1. shannonite (Pb2O(CO3)): HSE06 optical permittivity ε_opt 3.91, refractive index n 1.98, refractive index anisotropy (Δn) 0.153, reflectance in the transparent region below the gap 0.108, electronic polarisability 13.2 Å³ per formula unit
2. GeTiO3 [P4mm], under an applied pressure of 4 GPa: HSE06+BSE exciton binding energy (lowest direct state) 0.472 eV, index of refraction n at a wavelength of 589 nm accounting for electron-hole attraction 2.595